compound; symmetry; functional; result
Ir₂Nb₃Ti₃; Pmm2; HISS; "volume of the conventional unit cell (Z = 1) 128.9 Å³; volume per atom 16.11 Å³"
TaHf₃S₅Te₃; P3m1; rev-vdW-DF2; "volume of the conventional unit cell 287.4 Å³; number of formula units Z 1"